Simulation summary

We ran DFT (r2SCAN) on BiZrO4 (P2/c) and found that its total spin moment is 0.00 μB per formula unit.
When manganese(II) oxide (MnO) (P63mc, #186) is calculated with SCAN (remark: not the ground state), the total spin moment is 5.0 μB per formula unit.
When BaSrTiMnSe6 (P3m1) is calculated with TM (remark: another spin order may be lower), the total spin moment is 2.84 μB per formula unit.
We ran r2SCAN+rVV10 on MgAlBiTe (R3m, #160) and found that its total spin moment is 0.00 μB per formula unit.
We ran DFT (r2SCAN) on YBeZrN3 (Cmcm, #63) and found that its total spin moment is 0.00 μB per formula unit.
When Zr4TiTc4 (I4/mmm, #139) is calculated with DFT (r2SCAN) (remark: the magnetic order is undecided), the total spin moment is 0.00 μB per formula unit.
We ran DFT (r2SCAN) on LaPtAs (P63/mmc) and found that its total spin moment is 0.00 μB per formula unit.
We ran DFT (r2SCAN) on Co3Pt4 (R-3m) and found that its total spin moment is 0.00 μB per formula unit.
We ran r2SCAN+D4 on (H3O)Cl5 (Pmn21, #31) and found that its total spin moment is 0.00 μB per formula unit.
When RaGeAs2 (C2/c, #15) is calculated with HSE06+D3, the total spin moment is 0.00 μB per formula unit.
We ran DFT (r2SCAN) on PbMgF6 (R-3) and found that its total spin moment is 0.00 μB per formula unit.
When Th3P4-type Th3As4 is calculated with r2SCAN+U, the total spin moment is 0.00 μB per formula unit.
When Zr2FePd3 (R-3m) is calculated with optB86b-vdW (remark: another spin order may be lower), the total spin moment is 1.47 μB per formula unit.
When barium hexafluoropalladate (BaPdF6) (R-3m, #166) is calculated with DFT (r2SCAN), the total spin moment is 0.00 μB per formula unit.
We ran r2SCAN+rVV10 on Cs2Se2 (Immm, #71) and found that its total spin moment is 0.00 μB per formula unit.
When Sc3SbTe3 (P21/m) is calculated with r2SCAN+rVV10, the total spin moment is 0.00 μB per formula unit.